Computed values

crystal, functional, electron barrier from the first layer into the second [eV], hole barrier from the first layer into the second [eV], calculated first layer's gap [eV], calculated second layer's gap [eV]
GaAs₁₋ₓPₓ (x = 0.6875)/InₓGa₁₋ₓP (x = 0.125) heterojunction grown on GaP(001), HSE06+SOC, -0.024, 0.191, 1.939, 2.106